DFT-PBEsol gives orthorhombic Hf4Nb4MgIn (space group Cmmm) a lowest zone-center optical phonon frequency (negative if imaginary) of 75.09 cm^-1.